[r2SCAN+rVV10] CdIInTe in R3m, rhombohedral: cell volume (hexagonal axes, Z = 3) = 453.7 Å³, volume per atom = 37.81 Å³
[r2SCAN+rVV10] PbMnCl6 in R-3m: conventional cell volume (hexagonal axes, Z = 3) = 606.7 Å³
[PET-MAD-S 1.6 (machine-learned potential)] InGa3AsSb3 in Cm: unit-cell volume = 461.8 Å³, number of atoms in the cell = 16, volume per atom = 28.86 Å³
[MACE-MPA-0 (machine-learned potential)] Ge2LaMnTi in I-4m2, tetragonal: unit cell volume = 198.4 Å³, number of formula units Z = 2